Calculated properties

trigonal CaRbSbI6 (#149) (+0.75% isotropic strain within the (0001) plane) was studied in HSE, where its (0001) out-of-plane strain equals -1.128 %.
rhombohedral CoBa2B2O6 (#166) (+3.6% isotropic strain within the (0001) plane) was studied in r²SCAN, where its (0001) out-of-plane strain equals -2.731 %.
NiCo6Ge (P-6m2) (-0.75% biaxial strain in the (0001) plane) was studied in GGA-PBEsol, where its (0001) out-of-plane strain equals 0.507 %.
rhombohedral Ag2ScNaCl6 (#146) (+0.75% isotropic strain within the (0001) plane) was studied in r²SCAN, where its (0001) out-of-plane strain equals -0.948 %.